At the r2SCAN and r2SCAN+rVV10 level, SrTeSe2 in Pmn21 shows a largest linear electro-optic coefficient of 39.4 pm/V, a largest product of the cubed refractive index and the Pockels coefficient of 1643 pm/V and a maximum electro-optic figure of merit n³r/ε (ε along the field) of 74.3 pm/V.